crystal  symmetry  system  theory  result
monoclinic Cs2S2O3·H2O  C2/m  -  r2SCAN shifted to the HSE06 gap  principal refractive index at 589 nm (axis close to the bc-plane normal) 1.68; refractive index n along [010] at λ = 589 nm 1.70; refractive index at 589 nm at 3° to the c axis 1.77
hexagonal NbIrCo  P6_3/mmc  [11-20] axis strained uniaxially by +2.4%  HSE06  softest optical mode frequency at q = 0 (negative if unstable) 104.0 cm-1
tetragonal AgCoAsO4  I-4  -  r2SCAN+U  valence band effective density of states Nv at 300 K 3.2e+20 per cm³; separation of the two highest valence bands in the VBM spin channel 0.37 eV; separation of the valence-band edges of the two spin channels 0.08 eV
orthorhombic ZnNiO(AsO4)  Pnma  -  r2SCAN+U shifted to the HSE06 gap  theoretical absorption threshold measured from the band-gap energy 0.43 eV; E_onset (direct absorption, α = 10/μm) 2.75 eV; linear absorption coefficient (direct transitions, 589 nm) 0.094 per μm; ideal solar cell efficiency η (thickness L = 0.5 μm, direct absorption) 13.9 %